r2SCAN gives O-site F in Al2O3 glass (mean of the individual site values, EF at the valence band top, Δμ = 0 relative to the F2 and O2 molecules) (remark: the same calculation in HSE06 failed its lab check; a learned potential made the glass) a ΔHf of the defect, charge state +1 of -2.12 eV, a ΔHf of the defect, charge state 0 of 2.37 eV and a ΔHf of the defect, charge state -1 of 5.95 eV.
r2SCAN predicts that monoclinic As2O12SZr2 (Cc) has an electron effective mass of 9.00 m₀.
r2SCAN+rVV10 predicts that PtSi(100)/Mo2C(101) has a work of separation (WoS) of 4.08 J m⁻², a d_min (film–substrate) of 2.06 angstrom and a contact potential difference of 1.08 eV.
r2SCAN+rVV10 and r2SCAN gives monoclinic AsBO3 (P2_1/c) an effective LO phonon energy ħω_LO of 78 meV.
r2SCAN with hybrid band edges predicts that a film of a-Si0.8Al0.2O0.76N0.76 on 4H-SiC (remark: a learned potential made the glass; this method failed a lab check: barrier for electrons) has a conduction band offset (CBO, Si0.8Al0.2O0.76N0.76 relative to 4H-SiC) of 1.94 eV.
PBEsol+DMFT predicts that orthorhombic Mg-Mn-Pt compound MgMnPt2 (Pmmm) (+2.25% [110] uniaxial strain, lateral dimensions fixed) has a max. long-lived d moment (PM state) of 3.989 μB and a max. d-shell μ_inst of 4.077 μB.
r2SCAN predicts that orthorhombic Dy3GaS6 (dysprosium gallium sulfide) (Cmc2_1) has a square root of the a-axis mean-square displacement of Dy at 298 K of 0.084 angstrom, an rms displacement of Dy along the b axis at 298 K of 0.090 angstrom, a Dy c-axis RMS displacement at 298 K of 0.084 angstrom, a square root of the a-axis mean-square displacement of Ga at 298 K of 0.097 angstrom, an rms displacement of Ga along the b axis at 298 K of 0.090 angstrom and a Ga c-axis RMS displacement at 298 K of 0.082 angstrom.
r2SCAN predicts that hexagonal Li-Y-Ga compound LiYGa4(0001) surface (P-6m2) (Li-terminated, with Ga beneath) has an E_vac − EF of 2.84 eV.
r2SCAN predicts that tetragonal Sr2Cu4AlGe3 (strontium copper aluminum germanide) (P-4m2) has an intraband plasma frequency of 5.27 eV, a root-mean-square Fermi velocity of 7.02 ×10⁵ m/s, a ρ0 × λ of 12.9 ×10⁻¹⁶ Ω m², a minimum plasma frequency of 4.52 eV, a Drude plasma energy (maximum over directions) of 5.60 eV and a product of resistivity and electron mean free path along the most favourable axis of 11.3 ×10⁻¹⁶ Ω m².
r2SCAN gives tetragonal Ta-Fe-Ni compound TaFe2Ni (P4/mmm) an average Ta Bader charge of 1.09 e, an average Fe Bader charge of -0.21 e and an average Ni Bader charge of -0.68 e.
r2SCAN+SOC predicts that rhombohedral Ba-Ni-Pt compound Ba2NiPt (R3m) has an orbital moment per Ni atom (M ∥ a) of 0.012 μB.
LDA predicts that triclinic AlCu2InOSe3 (P1) has a formation enthalpy of -0.73 eV atom⁻¹.
r2SCAN+rVV10 predicts that CuC3NH4I in bilayer form has a reversible work of separation per unit interface area of 0.223 J m⁻², an interfacial shear stiffness of 15.3 GPa/nm and a gap between the layers' outermost nuclei of 1.543 angstrom.
r2SCAN predicts that tetragonal La-Mg compound LaMg11 (I4_1/amd) has an interband contribution to ε2 at 0.5 eV of 100, an interband contribution to ε2 at 0.75 eV of 80, an interband contribution to ε2 at 1 eV of 85, an interband contribution to ε2 at 1.25 eV of 63, an interband contribution to ε2 at 1.5 eV of 37 and an interband contribution to ε2 at 2 eV of 18.
PBEsol predicts that orthorhombic AsB4PSb2 (Pmm2) (pressure: 12 GPa) has a lowest zone-center optical phonon frequency (negative if imaginary) of 105.6 cm⁻¹, an orientation-averaged phonon thermal conductivity at 300 K of 177.2 W/m-K and a κl,avg (300 K, no isotope scattering) of 203.9 W/m-K.
r2SCAN+SOC predicts that electrons in the conduction band of β-O2Se (Pmc2_1) has a highest power factor normalised by the relaxation time at 300 K of 16 ×10¹⁰ W/(m K² s), a highest power factor normalised by the relaxation time at 600 K of 36 ×10¹⁰ W/(m K² s) and a highest power factor normalised by the relaxation time at 900 K of 46 ×10¹⁰ W/(m K² s).
r2SCAN predicts that the XPS Se 3d signal of orthorhombic Ag2O4Se (Fddd) (reference: 2H-NbSe2, in space group 194) has a binding energy with respect to the top of the valence band of 58.16 eV, a ΔBE of 5.06 eV, a core-level shift in the initial-state approximation of 3.77 eV and a relaxation contribution to the binding energy shift of 1.29 eV.
r2SCAN+rVV10 predicts that TiTaSe4 (C2/m) has an intraband plasma frequency of 3.47 eV, a root-mean-square Fermi velocity of 5.23 ×10⁵ m/s, a ρ0 × λ of 21.9 ×10⁻¹⁶ Ω m², a minimum plasma frequency of 1.24 eV, a Drude plasma energy (maximum over directions) of 4.39 eV and a product of resistivity and electron mean free path along the most favourable axis of 14.1 ×10⁻¹⁶ Ω m².
r2SCAN+rVV10 predicts that the 121Sb Mössbauer spectrum of monoclinic CH6Cl6N3Sb (P2_1/c) has a mean isomer shift δ with respect to InSb of 4.69 mm/s.
optPBE-vdW gives tetragonal Ru-Pt-Al compound RuPtAl2 (P4/mmm) a lowest zone-center optical phonon frequency (negative if imaginary) of 118.5 cm⁻¹.
r2SCAN predicts that rhombohedral CuMnSTe (R3m) has an elastic constant C11 of 74.0 GPa, an elastic constant C12 of 54.3 GPa, an elastic constant C13 of 48.6 GPa, an elastic constant C33 of 78.2 GPa, an elastic constant C44 of 13.6 GPa and an elastic constant C14 of -6.1 GPa.
r2SCAN+rVV10 with HSE06 band edges predicts that the GaAs(110)/AlGaAs2(100) [zincblende (110)] heterojunction, fit 3 (remark: this method missed its lab check) has a valence band offset ΔEv (positive if lower in AlGaAs2) of 0.29 eV and a conduction band offset ΔEc (positive if lower in AlGaAs2) of -0.15 eV. Measurements on the interface of GaAs with Ga0.5Al0.5As find a valence band offset of 210 meV (GaAs's edge is the higher, deduced from modulation-doped p-channel heterojunction).
optPBE-vdW gives YTe2 (P4/nmm) an electronic DOS in a window of about ±0.2 eV centered on the Fermi energy of 0.190 states/eV per atom.
r2SCAN shifted to the HSE06 gap gives Rb4NaCu3F12 (I4/mmm) a long-wavelength refractive index of 2.11, an ε_inf of 4.47, a long-wavelength Δn of 0.612, a birefringence at 589 nm of 0.982, a photon energy hν at the 1 per micron onset of direct absorption of 1.61 eV and a calculated onset energy in excess of the band gap Eg of 0.00 eV.